Computed values

Compound; Space group; Theory; Cell volume (20 atoms) [Å³]
BaTiO3; Pnma; r2SCAN; 300.2